{"compound": "Hg2CdZnS4", "space_group": "I-42m", "system": "neutral S vacancy, S-rich", "method": "r²SCAN", "defect formation energy [eV]": 1.8}
{"compound": "AgCrF4", "space_group": "P2_1/c", "method": "HSE06", "sizes of the largest moments within atomic spheres (Cr) [μB]": 2.41}
{"compound": "Cs3LiMg2Cl8", "space_group": "P-3m1", "method": "r2SCAN+rVV10", "volume [Å³ per atom]": 30}
{"compound": "RuTeS", "space_group": "P2_13", "system": "(100) surface plane", "method": "r2SCAN+rVV10", "surface ionization energy [eV]": 5.1}